CoZn₄Zr₅ [P4/mmm, #123] by r2SCAN meta-GGA -> interband ε2 (3 eV) 17, interband ε2 (5 eV) 7.3
HfIr₂LaSc [I-4m2, #119] by r2SCAN meta-GGA -> interband ε2 (0.5 eV) 75, interband ε2 (0.75 eV) 41, interband ε2 (1 eV) 27, interband ε2 (1.25 eV) 23, interband ε2 (1.5 eV) 24, interband ε2 (2 eV) 16
BaZn₄ [I4/mmm, #139] by r2SCAN meta-GGA -> interband ε2 (3 eV) 7.7, interband ε2 (5 eV) 4.1
KTl [P6₃/mmc, #194] by r2SCAN meta-GGA -> interband ε2 (0.5 eV) 42, interband ε2 (0.75 eV) 35, interband ε2 (1 eV) 20, interband ε2 (1.25 eV) 24, interband ε2 (1.5 eV) 30, interband ε2 (2 eV) 13
Cu₅Mo [P4/mmm, #123] by r2SCAN meta-GGA -> interband ε2 (3 eV) 15, interband ε2 (5 eV) 7.0
GeRh₃Ti₂ [Cmmm, #65] by r2SCAN meta-GGA -> interband ε2 (0.5 eV) 29, interband ε2 (0.75 eV) 31, interband ε2 (1 eV) 24, interband ε2 (1.25 eV) 26, interband ε2 (1.5 eV) 24, interband ε2 (2 eV) 24
AlGa₃Ni₃Pt [R3, #146] by r2SCAN meta-GGA -> interband ε2 (0.5 eV) 27, interband ε2 (0.75 eV) 54, interband ε2 (1 eV) 35, interband ε2 (1.25 eV) 31, interband ε2 (1.5 eV) 27, interband ε2 (2 eV) 21
Ca3Ni2As4 [C2/m] by r2SCAN meta-GGA -> interband ε2 (3 eV) 9.1, interband ε2 (5 eV) 7.6
AuSc₂Zn₁₆ [R3m, #160] by r2SCAN meta-GGA -> interband ε2 (0.5 eV) 134, interband ε2 (0.75 eV) 67, interband ε2 (1 eV) 39, interband ε2 (1.25 eV) 27, interband ε2 (1.5 eV) 23, interband ε2 (2 eV) 23
ordered Hf₀.₂₅Zr₀.₇₅P [Pm-3m, #221] by r2SCAN meta-GGA -> interband ε2 (3 eV) 11, interband ε2 (5 eV) 9.5
Au₂Be [I4/mmm, #139] by r2SCAN meta-GGA -> interband ε2 (0.5 eV) 44, interband ε2 (0.75 eV) 36, interband ε2 (1 eV) 32, interband ε2 (1.25 eV) 20, interband ε2 (1.5 eV) 9.1, interband ε2 (2 eV) 3.9
C₂₀H₂₀F₆PS₁₂ [P1, #1] by r2SCAN+rVV10 -> interband ε2 (3 eV) 1.7, interband ε2 (5 eV) 1.4